DFT results

Within r²SCAN+rVV10, Ba4Pt3Ge12Si4P4 (space group P-43n) is found to have a mean atomic volume of 21.8 Å³/atom.

Within r²SCAN, Y₂MgN (space group P6₃/mmc) is found to have a worst-axis resistivity scaling figure of merit ρ0 × λ of 520 ×10⁻¹⁶ Ω m².

Fe2Co (space group P-3m1) was studied in r²SCAN with spin–orbit coupling, where its mL(Co) with spins along the c direction equals 0.073 Bohr magnetons and its orbital moment per Co atom (M ∥ a) equals 0.070 Bohr magnetons.

Zr₂Ni₃Sn₂ (space group R3m) was studied in r²SCAN, where its mean net atomic charge of Zr from Bader analysis equals 1.53 e, its mean net atomic charge of Ni from Bader analysis equals -0.81 e and its mean net atomic charge of Sn from Bader analysis equals -0.32 e.

WCoRu₃ (space group Cm) was studied in GGA-PBEsol, where its DOS within ~0.2 eV of EF equals 0.985 states/eV per atom.

Within r²SCAN, LaMn₂Si₂B (space group P4/mmm) is found to have a net magnetic moment μ of 0.90 μ_B/atom.

Within r²SCAN, YTiGe4 (space group Amm2) is found to have a mean net atomic charge of Y from Bader analysis of 1.60 e, a mean net atomic charge of Ti from Bader analysis of 1.33 e and a mean net atomic charge of Ge from Bader analysis of -0.73 e.

Within r²SCAN+rVV10, CrNbS₅ (space group P2₁/m) is found to have a net magnetic moment μ of 0.38 μ_B/atom.

Within r²SCAN+rVV10, La₄PtZn₂Pd (space group Pmm2) is found to have a DOS within ~0.2 eV of EF of 0.903 states/eV per atom.

Within r²SCAN, Bi₂O(PO₄) (space group C2/c) is found to have a density of 6.56 g/cc.

Within r²SCAN+rVV10, C₁₂H₁₂N₂O₅ (space group P1̄) is found to have an energy above the hull (EAH) of 384 meV per atom, a cohesive energy of 4.85 eV/atom and a density of 1.54 g/cc.

Sr₂AuSi (space group Amm2) was studied in vdW-DF3-opt1 (remark: doubtful: it includes the strain energy of another functional's geometry), where its ΔHf equals -0.59 eV/atom.

Mn2FeSi (space group I4/mmm) was studied in vdW-DF (remark: doubtful), where its net magnetic moment μ equals 0.50 μ_B/atom.

Within GGA-PBEsol, hexagonal BaBr2 (space group P-62m) (+3% uniaxial strain along [1-100], other dimensions held) is found to have a wavenumber of the lowest-lying optical phonon at the Brillouin zone centre (negative if imaginary) of 35.22 cm^-1, an average high-frequency dielectric constant of 3.823 and a mean long-wavelength refractive index of 1.955. As measured, unstrained BaBr2 (Pnma) has a refractive index of 1.75 (single value).

a Ta₃AlC₂(0001)/NiAl(111) junction was studied in r²SCAN+rVV10, where its interface separation energy equals 4.56 J m⁻², its shortest interatomic distance across the interface equals 2.41 Å and its junction contact potential equals 0.66 eV.

Within r²SCAN, Ca4Rh2Ag (space group I4/mmm) is found to have a bare Drude plasma energy of 4.28 eV, a smallest principal Drude plasma energy ħω_p of 4.00 eV, a ħω of the lowest plasmon of 9.54 eV, a −ε1/ε2 at 633 nm of 0.55, a fraction of incident sunlight absorbed by an opaque specimen of 39 % and a luminous transmittance of a 10 nm thick film of 41 %.

Within r²SCAN with spin–orbit coupling, electrons in CaMg₂Sb₂ (space group P3̄m1) (remark: The undoped crystal's own electrons and holes change the coefficient by 10 μV/K or more up to 10¹⁸ per cm³ at 900 K, and the second set's often at heavier doping and lower temperature too. Those values hang on the gap, and on giving electrons and holes the same relaxation time. r2SCAN usually makes a gap too narrow. HSE06 gives these bands a gap of 1.14 eV) is found to have a (S²σ/τ)_max at T = 300 K of 16 ×10¹⁰ W/(m K² s), a (S²σ/τ)_max at T = 600 K of 44 ×10¹⁰ W/(m K² s) and a (S²σ/τ)_max at T = 900 K of 74 ×10¹⁰ W/(m K² s).

IrI₃ (space group C2/m) was studied in r²SCAN+rVV10, where its conduction-band effective mass at 8° from [101] equals 1.0 m0, its conduction-band effective mass at 8° from [101̄] equals 1.9 m0 and its b-axis electron effective mass equals 3.2 m0.

ZnInON (space group Pmc21) was studied in r²SCAN with spin–orbit coupling (remark: The undoped crystal's own electrons and holes change the coefficient by 10 μV/K or more up to 10¹⁸ per cm³ at 300 K, up to 10¹⁹ at 600 K and up to 10²⁰ at 900 K, and the second set's often at heavier doping and lower temperature too. Those values, of which some even have their sign reversed, hang on the gap, and on giving electrons and holes the same relaxation time. r2SCAN usually makes a gap too narrow. HSE06 gives these bands a gap of 1.10 eV), where its intrinsic Seebeck coefficient along the c axis at 300 K equals -281 uV/K, its intrinsic Seebeck coefficient along the c axis at 600 K equals -169 uV/K and its intrinsic Seebeck coefficient along the c axis at 900 K equals -145 uV/K.

Within r²SCAN+rVV10, C₆H₁₈B₁₀O₂ (space group P1̄) is found to have a ΔHf of -0.27 eV/atom.

Fe4Ti2O9 (space group P1) was studied in r²SCAN+U, where its net magnetic moment μ equals 0.00 μ_B/atom.

Within r²SCAN+rVV10, Cs₂SrI₂Cl₂ (space group I4/mmm) is found to have an electron DOS mass mde of 0.35 m0, an effective density of states in the conduction band at 300 K of 5.2e+18 cm⁻³, an energy offset of the second conduction band from the first of 0.26 eV, an effective mass of a hole (m*h) of 3.1 m0, a density of states effective mass of holes of 5.7 m0 and a VB effective density of states at 300 K of 3.4e+20 cm⁻³.

Within HSE06 with spin–orbit coupling, holes in SrS2O7 (space group P-1) (remark: The holes are so heavy that they may hop rather than move in bands, which the calculation assumes) is found to have a Seebeck coefficient at 600 K and a carrier concentration of 1e+18 cm⁻³ of 830 uV/K, a Seebeck coefficient at 600 K and a carrier concentration of 1e+19 cm⁻³ of 632 uV/K, a Seebeck coefficient at 600 K and a carrier concentration of 1e+20 cm⁻³ of 433 uV/K and a Seebeck coefficient at 600 K and a carrier concentration of 1e+21 cm⁻³ of 233 uV/K.

Within r²SCAN+rVV10, a ZrN(100)/As₂SO₆(001) junction (remark: this method failed a lab check: work of separation) is found to have an interface separation energy of 0.95 J m⁻².